Within r2SCAN meta-GGA, a (001)-oriented Sn2HgBi2 surface [P-1] (23.0 Å thick film) (remark: doubtful) is found to have a density of states within about 0.2 eV of the Fermi energy of 0.491 states/eV per atom.
Within r2SCAN meta-GGA, V4GaAsN2 [P-6m2] is found to have an interband contribution to ε2 at 0.5 eV of 56, an interband contribution to ε2 at 0.75 eV of 59, an interband contribution to ε2 at 1 eV of 48, an interband contribution to ε2 at 1.25 eV of 36, an interband contribution to ε2 at 1.5 eV of 28 and an interband contribution to ε2 at 2 eV of 20.
Within r2SCAN meta-GGA, ordered PdSn0.75Si0.25 [Pm] is found to have a partial DOS of Pd 4d states at EF per eV and Pd atom of 0.14, a partial DOS of Sn 5s states at EF per eV and Sn atom of 0.073, a partial DOS of Sn 5p states at EF per eV and Sn atom of 0.27 and a partial DOS of Si 3p states at EF per eV and Si atom of 0.27.
Ba6Sc2Al4O15 [P2/c] was studied in r2SCAN meta-GGA, where its root mean square displacement (RMSD) of Ba along the crystallographic a axis at 298 K equals 0.080 Å, its √⟨u_b²⟩ of Ba at 298 K equals 0.084 Å, its rms displacement of Ba along c at 298 K equals 0.086 Å, its root mean square displacement (RMSD) of Sc along the crystallographic a axis at 298 K equals 0.104 Å, its √⟨u_b²⟩ of Sc at 298 K equals 0.060 Å and its rms displacement of Sc along c at 298 K equals 0.063 Å.
Within r2SCAN + SOC, hole carriers in ordered Mg0.25Zn0.75S [P-43m] is found to have a Seebeck coefficient (1e+18 cm⁻³ doping, 300 K) of 607 μV K⁻¹, a Seebeck coefficient (1e+19 cm⁻³ doping, 300 K) of 410 μV K⁻¹, a Seebeck coefficient (1e+20 cm⁻³ doping, 300 K) of 225 μV K⁻¹ and a Seebeck coefficient (1e+21 cm⁻³ doping, 300 K) of 79 μV K⁻¹.
PbZr0.75Ti0.25O3/KTa0.25Sb0.75O3 on PbZr0.75Ti0.25O3(001) was studied in a dielectric-dependent hybrid + SOC, where its valence band step from KTa0.25Sb0.75O3 to PbZr0.75Ti0.25O3 equals 1.287 eV, its computed band gap of PbZr0.75Ti0.25O3 equals 3.235 eV and its computed band gap of KTa0.25Sb0.75O3 equals 2.300 eV.
CuAlSnS4 [Imma] was studied in r2SCAN meta-GGA, where its percent change in lattice parameter a per 1% change in volume equals 0.35, its relative change in lattice constant b (%) for a volume expansion of 1% equals 0.33 and its % change in c per 1% change in cell volume equals 0.32.
Within HSE06 hybrid DFT, SrAlSnH [P3m1] is found to have a computed E_gap of 1.02 eV.
monoclinic NiP2 was studied in r2SCAN meta-GGA, where its 3d-projected electron count per Ni site in the occupied bands equals 8.8, its band center ε_3d − E_VBM of occupied Ni states equals -1.96 eV, its 3p-projected electron count per P site in the occupied bands equals 3.5 and its band center ε_3p − E_VBM of occupied P states equals -4.33 eV.
Within r2SCAN with HSE06 band edges, the V_P defect in Mg2Si2As3P [C2] (remark: further charges may be stable) is found to have a luminescence band width at 300 K for capture of an electron by the defect with charge +1 of 0.28 eV.
Within r2SCAN meta-GGA, ScRuGa [P-62m] is found to have an interband contribution to ε2 at 3 eV of 20 and an interband contribution to ε2 at 5 eV of 8.0.
Within r2SCAN meta-GGA, V2MoPt [P4/mmm] is found to have a reflectance at 450 nm of 57 %, a reflectance at 550 nm of 60 %, a reflectance at 633 nm of 60 % and a reflectance at 650 nm of 59 %.
Within r2SCAN+U, RaFe2AmO5 [P4/nmm] is found to have an electron effective mass mn* (density of states) of 0.43 m_e, an effective conduction band density of states (300 K) of 7e+18 cm⁻³, an energy separation to the next conduction band of the same spin of 0.41 eV, a separation between the spin-up and spin-down conduction band minima of 0.33 eV, a hole effective mass of 22 m_e and a density of states effective mass of holes of 15 m_e.
Within DFT (PBEsol), PdCuIn2 [Fm-3m] is found to have a volume per atom of 16.8 A^3/atom.
Within r2SCAN with HSE06 band edges, Hf2Cu on a Si (111) substrate (remark: this method failed its lab check) is found to have an n-type SBH of 0.24 eV and a p-type SBH of 0.88 eV.
Within r2SCAN+rVV10, a (10-2)-oriented ordered Ba0.5Ca0.5Sb2 surface [Pm] (Sb termination above Sb and Ba) is found to have an electron work function of 3.26 eV.